Computed values

Calculations on CsHgScSe$_{3}$ (Pnma) with r²SCAN+rVV10 yield a net moment per formula unit of 0.00 μB.

With DFT (r2SCAN), we obtain for four-layer hexagonal barium ruthenate a total magnetic moment of 0.00 μB/formula unit.

Calculations on FeCoB$_{4}$ (P2$_{1}$/m) with DFT (PBE) yield a magnetic moment of 0.59 μB/formula unit.

Calculations on GdCo$_{3}$Ni$_{2}$ (P6/mmm) with DFT (PBEsol) yield a net magnetic moment of 11.66 μB/formula unit.

With optB86b-vdW, we obtain for La$_{3}$Si$_{2}$ (P4/mbm) a total magnetic moment of 0.00 μB per formula unit.

With DFT (PBEsol), we obtain for CoPt$_{2}$Ni$_{6}$ (C2/m) (remark: another spin order may be lower) a total magnetic moment per formula unit of 6.50 μB.

With optB86b-vdW, we obtain for Fr$_{2}$CuF$_{5}$ (P4/mmm) (remark: another spin order may be lower) a total spin moment of 0.87 μB per formula unit.

Calculations on CoCuMn2O6 (P1, triclinic) with r²SCAN+U yield a total magnetic moment of 2.0 μB/formula unit.

With DFT (r2SCAN), we obtain for KHfSb (P4/nmm) a magnetic moment per formula unit of 0.00 μB.

Calculations on Ti4NiH5 (Imm2) with DFT (r2SCAN) yield a net moment per formula unit of 0.00 μB.

With r²SCAN+rVV10, we obtain for SrIn$_{2}$P$_{2}$ (P6$_{3}$/mmc) a magnetic moment of 0.00 μB per formula unit.

Calculations on AgF8W (P63mc, hexagonal) with r²SCAN+U+rVV10 yield a magnetic moment of 0.00 μB per formula unit.

Calculations on La$_{2}$TeF$_{4}$ (R-3m) with DFT (r2SCAN) yield a total magnetic moment of 0.00 μB/formula unit.

With DFT (r2SCAN), we obtain for Mg$_{3}$FeNi$_{8}$O$_{16}$ (R3m) (remark: another spin order may be lower) a total magnetization per formula unit of 14.0 Bohr magnetons.

Calculations on Co3Ge2S2 (R-3m) with DFT (PBE) yield a magnetic moment per formula unit of 0.77 μB.

With DFT (r2SCAN), we obtain for LaMg$_{6}$Ge$_{2}$ (C2/m) a net magnetic moment of 0.00 μB/formula unit.

With DFT (r2SCAN), we obtain for CuAuAl4 (P4/mmm) a magnetic moment per formula unit of 0.00 μB.

With DFT (r2SCAN), we obtain for NiCoAl (Cmcm) (remark: another spin order may be lower) a total spin moment of 1.73 μB/formula unit.

With DFT (r2SCAN), we obtain for LaYbO3 (Pnma) a magnetic moment of 1.0 μB/formula unit.

Calculations on Fe$_{2}$Ni (P-3m1) with DFT (r2SCAN) yield a magnetic moment of 6.35 μB/formula unit.

With DFT (r2SCAN), we obtain for Ti$_{8}$Mo$_{9}$Al$_{47}$ (Pmmm) (remark: the magnetic order is undecided) a total magnetic moment of 1.75 μB/formula unit.

With DFT (r2SCAN), we obtain for RhSiP (Pmn21) a magnetic moment of 0.00 μB per formula unit.

With HSE12, we obtain for UPdIn (P-62m) (remark: other calculations of this phase find no net moment) a magnetic moment per formula unit of 2.29 μB.

Calculations on Gd$_{4}$Ag$_{9}$In$_{3}$ (I4/mmm) with DFT (r2SCAN) yield a total spin moment of 0.00 μB per formula unit.

Calculations on K3YIr2O9 (P-6m2) with DFT (r2SCAN) yield a net magnetic moment of 0.00 μB per formula unit.

With r²SCAN+rVV10, we obtain for Sr$_{3}$PBr$_{3}$ (Pm-3m) a magnetic moment per formula unit of 0.00 μB.

With DFT (PBEsol), we obtain for Mn$_{5}$Co (Cmmm) (remark: doubtful) a net magnetic moment of 0.06 μB per formula unit.

Calculations on Li$_{2}$CrZr$_{2}$S$_{6}$ (C2/m) with DFT (r2SCAN) yield a magnetic moment per formula unit of 0.00 μB.

Calculations on LaIrCo2 (C2/m) with DFT (PBEsol) (remark: doubtful: it relaxed to a cell whose proportions differ from the given one's by over 8%; another spin order may be lower) yield a net moment of 1.82 μB/formula unit.

With DFT (r2SCAN), we obtain for Cu$_{2}$NiS$_{2}$ (P-42$_{1}$m) a magnetic moment per formula unit of 0.00 μB.

With DFT (PBE), we obtain for K$_{2}$AuFeH$_{6}$ (P4/mmm) (remark: another spin order may be lower) a total magnetic moment of 2.18 μB per formula unit.

With DFT (r2SCAN), we obtain for LiScPtZn (F-43m) a total magnetic moment of 0.00 μB/formula unit.